Simulation summary

## BaBiO2I (Cmcm)
r²SCAN results
CV at 50 K: 48.0 J/(mol K)
CV at 100 K: 74.5 J/(mol K)
CV at 200 K: 101.0 J/(mol K)
CV at 298 K: 112.0 J/(mol K)
CV at 600 K: 121.0 J/(mol K)
CV at 1000 K: 123.5 J/(mol K)

## Cr2GaC (P63/mmc)
r²SCAN results
CV at 50 K: 12.8 J/(mol K)
CV at 100 K: 38.8 J/(mol K)
CV at 200 K: 66.8 J/(mol K)
CV at 298 K: 80.0 J/(mol K)
CV at 600 K: 93.6 J/(mol K)
CV at 1000 K: 97.2 J/(mol K)

## AgMgRuF6 (P-31c)
r²SCAN results
CV at 50 K: 45.9 J/(mol K)
CV at 100 K: 96.3 J/(mol K)
CV at 200 K: 162.0 J/(mol K)
CV at 298 K: 189.9 J/(mol K)
CV at 600 K: 215.1 J/(mol K)
CV at 1000 K: 220.5 J/(mol K)

## Sr2YMnS5 (Cmc21)
r²SCAN results
CV at 50 K: 65.7 J/(mol K)
CV at 100 K: 137.7 J/(mol K)
CV at 200 K: 193.5 J/(mol K)
CV at 298 K: 208.8 J/(mol K)
CV at 600 K: 220.5 J/(mol K)
CV at 1000 K: 223.2 J/(mol K)

## 1T-PtS2 (P-3m1)
r²SCAN+rVV10 results
CV at 50 K: 11.7 J/(mol K)
CV at 100 K: 30.3 J/(mol K)
CV at 200 K: 55.8 J/(mol K)
CV at 298 K: 65.1 J/(mol K)
CV at 600 K: 72.3 J/(mol K)
CV at 1000 K: 73.8 J/(mol K)
measured: heat capacity = 65.9 J/(mol K) (298.15 K)

## Sc4InN3 (P6_3/mmc)
r²SCAN results
CV at 50 K: 20.0 J/(mol K)
CV at 100 K: 61.6 J/(mol K)
CV at 200 K: 128.0 J/(mol K)
CV at 298 K: 160.0 J/(mol K)
CV at 600 K: 188.0 J/(mol K)
CV at 1000 K: 195.2 J/(mol K)

## Cs5TlCl6 (C2/m)
r²SCAN+rVV10 results
CV at 50 K: 194 J/(mol K)
CV at 100 K: 263 J/(mol K)
CV at 200 K: 289 J/(mol K)
CV at 298 K: 295 J/(mol K)
CV at 600 K: 298 J/(mol K)
CV at 1000 K: 299 J/(mol K)

## ZnMn2O4 (I41/amd)
r²SCAN+U results
CV at 50 K: 14.7 J/(mol K)
CV at 100 K: 49.0 J/(mol K)
CV at 200 K: 103.6 J/(mol K)
CV at 298 K: 133.0 J/(mol K)
CV at 600 K: 161.7 J/(mol K)
CV at 1000 K: 170.1 J/(mol K)

## Rb2As3 (Fmmm)
r²SCAN+rVV10 results
CV at 50 K: 68.5 J/(mol K)
CV at 100 K: 98.5 J/(mol K)
CV at 200 K: 116.0 J/(mol K)
CV at 298 K: 120.5 J/(mol K)
CV at 600 K: 123.5 J/(mol K)
CV at 1000 K: 124.5 J/(mol K)

## GdTiGe (I4/mmm)
r²SCAN results
CV at 50 K: 23.1 J/(mol K)
CV at 100 K: 50.4 J/(mol K)
CV at 200 K: 66.9 J/(mol K)
CV at 298 K: 71.1 J/(mol K)
CV at 600 K: 73.8 J/(mol K)
CV at 1000 K: 74.4 J/(mol K)

## NaGeSbO5 (C2/c)
r²SCAN results
CV at 50 K: 21.6 J/(mol K)
CV at 100 K: 62.4 J/(mol K)
CV at 200 K: 116.8 J/(mol K)
CV at 298 K: 147.2 J/(mol K)
CV at 600 K: 181.6 J/(mol K)
CV at 1000 K: 192.8 J/(mol K)

## BaBiAsO6 (P312)
r²SCAN results
CV at 50 K: 36.9 J/(mol K)
CV at 100 K: 75.6 J/(mol K)
CV at 200 K: 135.0 J/(mol K)
CV at 298 K: 171.0 J/(mol K)
CV at 600 K: 207.9 J/(mol K)
CV at 1000 K: 217.8 J/(mol K)

## ZnNiPtO4 (Imma)
r²SCAN+U results
CV at 50 K: 17.5 J/(mol K)
CV at 100 K: 49.7 J/(mol K)
CV at 200 K: 101.5 J/(mol K)
CV at 298 K: 130.9 J/(mol K)
CV at 600 K: 161.7 J/(mol K)
CV at 1000 K: 169.4 J/(mol K)

## CdZnO2 (Pmn2_1)
r²SCAN results
CV at 50 K: 22.4 J/(mol K)
CV at 100 K: 41.6 J/(mol K)
CV at 200 K: 68.8 J/(mol K)
CV at 298 K: 82.4 J/(mol K)
CV at 600 K: 94.8 J/(mol K)
CV at 1000 K: 98.0 J/(mol K)

## alpha-Sr2V2O7
r²SCAN results
CV at 50 K: 47 J/(mol K)
CV at 100 K: 107 J/(mol K)
CV at 200 K: 172 J/(mol K)
CV at 298 K: 207 J/(mol K)
CV at 600 K: 250 J/(mol K)
CV at 1000 K: 265 J/(mol K)

## Mn2Ga2S5 (P-3m1)
r²SCAN+rVV10 results
CV at 50 K: 52.2 J/(mol K)
CV at 100 K: 118.8 J/(mol K)
CV at 200 K: 182.7 J/(mol K)
CV at 298 K: 203.4 J/(mol K)
CV at 600 K: 218.7 J/(mol K)
CV at 1000 K: 222.3 J/(mol K)